First-principles data

crystal & space group & case & observed & method & remark & result \\
\hline
LaPt$_2$ & Cmcm & - & - & r2SCAN meta-GGA & - & bulk modulus 131 GPa \\
ScPdCuGe2 & I-4m2 & -3.6% biaxial strain in the (001) plane & - & GGA-PBEsol & - & atomic volume 15.5 Å³ per atom \\
LaO$_{19}$Ta$_7$ & P$\bar{6}$c2 & evaluated at temperature T = 300 K & - & r2SCAN meta-GGA & - & cubic anharmonicity of the forces at classical thermal amplitudes as a percentage of the harmonic term 12; percentage of lattice thermal conductivity from wave-like tunnelling 41 \\
rock-salt SYb & - & - & zone-centre TO phonon 199 cm⁻¹ (IR) & AM05 & - & TO phonon frequency at Γ 237 1/cm \\
AsNNiSr$_2$ & P4/mmm & - & - & r2SCAN meta-GGA & - & width of the hyperbolic frequency range 2.26 eV; mean imaginary part of the interband dielectric function from 800 to 2500 nm 4.3 \\
C$_8$H$_7$Cl$_4$N$_2$O$_2$ & P2$_1$/m & - & - & r2SCAN+rVV10 & - & C-2p N(E$_F$) per eV per C atom 0.069; H-1s N(E$_F$) per eV per H atom 0.001; O-2p N(E$_F$) per eV per O atom 0.18; N-2p N(E$_F$) per eV per N atom 0.001; Cl-3p N(E$_F$) per eV per Cl atom 0.024 \\
CoCrP & Pnma & - & - & r2SCAN meta-GGA & - & magnitude of C$_Q$(Co) 24.9 MHz; highest zero-field quadrupole resonance frequency of the Co nuclei 5.12 MHz; EFG V$_{zz}$ (P) -1.50 ×10²¹ V/m²; η of the EFG at P 0.75 \\
W2MoNi & Fm-3m & - & - & BEEF-vdW & - & atomic volume 14.9 Å³ per atom \\
BCaGaO$_4$ & Ccc2 & evaluated at temperature T = 600 K & - & r2SCAN meta-GGA & - & median free path of the heat carriers 15 nm; median v$_g$ (heat carriers) 2.9 km/s; median heat-carrier lifetime 4.7 ps \\
Hf5S8 & C2/m & (11-1) surface, ending in 2 S over 2 Hf & - & r2SCAN meta-GGA & - & vacuum work function 3.94 eV \\
SrScAgSSe2 & Cmcm & (110) surface, 7.7 Å film & - & GGA-PBEsol & - & surface electron affinity χ 3.33 eV \\
rhombohedral Sb$_2$Te$_2$Se(0001) on cubic GaAs(111)B & - & - & - & r2SCAN+rVV10 & - & interfacial work of separation 0.343 J/m²; shortest nearest-neighbor distance across the interface 2.67 Å; potential step due to the interface dipole -0.774 eV \\
SnTe & Pnma & electrons & - & r2SCAN+SOC & The undoped crystal's own electrons and holes change the coefficient by 10 μV/K or more up to 10¹⁸ per cm³ at 300 K, up to 10¹⁹ at 600 K and up to 10¹⁹ at 900 K, and the second set's often at heavier doping and lower temperature too. Those values hang on the gap, and on giving electrons and holes the same relaxation time. r2SCAN usually makes a gap too narrow. HSE06 gives these bands a gap of 0.37 eV & max. power factor/τ (Seebeck magnitude ≥ 100 μV/K, T = 600 K) 22 ×10¹⁰ W/(m K² s); max. power factor/τ (Seebeck magnitude ≥ 100 μV/K, T = 900 K) 53 ×10¹⁰ W/(m K² s) \\
Ir$_2$LaSbSn & P4/nmm & - & - & r2SCAN meta-GGA & - & optical absorption per unit volume of a small spherical particle in water between 400 and 700 nm 16 μm²/μm³; optical absorption per unit volume of a small spherical particle in water between 700 and 1350 nm 7.4 μm²/μm³ \\
BiO$_3$Y & R3c & - & - & r2SCAN meta-GGA & signs depend on the cell's orientation & electronic contribution to the Pockels coefficient r$_{33}$ -1.10 pm/V; electronic contribution to the Pockels coefficient r$_{13}$ -1.31 pm/V; electronic contribution to the Pockels coefficient r$_{51}$ -1.35 pm/V; electronic contribution to the Pockels coefficient r$_{22}$ -0.62 pm/V \\
BaFeSi$_3$ & - & slab model of the (100) surface, thickness t ≈ 8 Å (ordered-cell indices), Ni substitution at the outermost Fe sites & - & vdW-DF-cx & - & vacuum work function 3.07 eV \\